formula; space group; case; functional; result
ScCuCaSeS2; Cmcm; -; r2SCAN; "abs(CQ) for Cu 11.9 MHz; highest NQR transition frequency for Cu 6.11 MHz; electric field gradient (EFG) Vzz at scandium nuclei 1.56 ×10²¹ V/m²; quadrupole asymmetry parameter for scandium 0.29; abs(CQ) for Sc 8.30 MHz; highest NQR transition frequency for Sc 1.76 MHz"
La2PdAl; P4/mmm; -; PBEsol+DMFT; "maximum dynamically screened moment of a d shell in the paramagnetic state 0.022 Bohr magnetons; largest unscreened (instantaneous) d-shell local moment 0.756 Bohr magnetons; ratio of the quasiparticle effective mass to the band mass 1.007"
MgAgCs2F6; P4/mmm; -; r2SCAN; "effective hole mass parallel to the ab plane 1.8 m_e; hole effective mass along [001] 33 m_e"
γ-FeO2H; Cmc21; -; derived from the RPA on the spins' coupling (on r2SCAN+U's orbitals); ΔE_RPA = E(FM) − E(lowest antiparallel order) 94 meV per magnetic atom
GeN4H10F6; P21/c; -; r2SCAN+rVV10; "elastic stiffness C44 20.7 GPa; elastic stiffness C55 24.7 GPa; elastic stiffness C66 17.6 GPa; elastic stiffness C15 -10.0 GPa; elastic stiffness C25 -0.9 GPa; elastic stiffness C35 -2.7 GPa"
Mg2BaO3; Immm; at 12 GPa; GW (G0W0 from r2SCAN); calculated minimum direct energy gap 5.544 eV
bcc Ta(100)/tetragonal YB4(001) interface, fit 3; -; -; r2SCAN+rVV10; "ideal work of separation 6.31 J m⁻²; minimum interfacial distance 2.25 angstrom; Φ(Ta) − Φ(YB4) -0.358 eV"
RbLuS2; R-3m; electrons; HSE06 + spin-orbit coupling; "maximum PF/τ at 300 K 12 ×10¹⁰ W/(m K² s); maximum PF/τ at 600 K 33 ×10¹⁰ W/(m K² s); maximum PF/τ at 900 K 59 ×10¹⁰ W/(m K² s)"
(100) MoSi2O6 surface; C2/c; terminated by 2 O over Si, from the bulk band edges; r2SCAN+U; surface ionization potential 6.21 eV
hexagonal BN; -; +0.75% uniaxial strain along [1-100]; GFN1-xTB (tight binding); lowest optical phonon frequency at Γ (imaginary shown as negative) 10.89 cm⁻¹
Ca2Sb2O7; Imma; -; r2SCAN; ΔHf -2.36 eV/atom
Au2Ag3Sr2; C2/m; -; r2SCAN; density of states at the Fermi level with spin-orbit coupling 0.32 per eV per atom